Simulation summary

## HgI2 [C2/m, No. 12]
r2SCAN+D4 results
lattice energy: 76.8 kJ/mol

## AsF3 [R3m, No. 160]
rev-vdW-DF2 results
lattice energy: 45.4 kJ/mol